Calculated properties

SiPN in Pnma, orthorhombic; HSEsol; ΔHf: -0.7 eV per atom